Task: estimate the r²SCAN result for the ScNbN2(20-21) surface in P63/mmc.
Answer: surface energy γ 2.5 J/m²

Q: What does r²SCAN give for the Ti3SiN(130) surface in Cmcm?
A: The surface energy γ is 1.9 J/m².

Q: What does r²SCAN give for the Fe2Co3Ni2(001) surface in C2/m (Co termination above Ni)?
A: The surface energy γ is 2.5 J/m².

Q: What does r²SCAN give for the Ti2Ag2C(0001) surface in R-3m?
A: The surface energy γ is 0.8 J/m².

Task: estimate the r²SCAN+rVV10 result for the WONI(010) surface in Pnma.
Answer: surface energy γ 0.1 J/m²

Q: What does r²SCAN give for the (10-11) surface of Y2Al3Si in R-3m?
A: The surface energy γ is 1.3 J/m².

Task: estimate the r²SCAN+U+rVV10 result for the orthorhombic Ni4Nb2O9(102) surface in Pbcn.
Answer: surface energy γ 1.6 J/m²

Task: estimate the r²SCAN result for the (100) surface of Cd2ZnGaSi2As5S in P1.
Answer: surface energy γ 0.7 J/m²

Q: What does r²SCAN give for the ZnRuN2(213) surface in I-42d?
A: The surface energy γ is 1.2 J/m².

Q: What does r²SCAN give for the Li2Mn2GaTe5(110) surface in C2?
A: The surface energy γ is 0.3 J/m².

Task: estimate the r²SCAN result for the beta-mercuric chromate(112) surface (spin-unpolarized).
Answer: surface energy γ 0.2 J/m²

Task: estimate the r²SCAN result for the LiTl11Pa4F32(010) surface in Cm.
Answer: surface energy γ 0.3 J/m²

Q: What does r²SCAN give for the ZnAlAsSe(01-18) surface in R3m?
A: The surface energy γ is 0.7 J/m².

Task: estimate the r²SCAN result for a (111)-oriented surface of sodium (Na) in Im-3m (slab thickness = 14.5 Å).
Answer: surface energy γ 0.3 J/m²
As measured, Na (bcc, Im-3m) has a mean surface energy of 0.273 J/m² (polycrystal, ultrasonic measurement).

Q: What does r²SCAN give for the YbNi4Cd(110) surface in F-43m (half a plane of Ni termination above YbNi2Cd)?
A: The surface energy γ is 1.8 J/m².

Task: estimate the r²SCAN result for a (001)-oriented surface of barium tellurate (BaTeO4) in P21/c (O termination above Ba).
Answer: surface energy γ 0.5 J/m²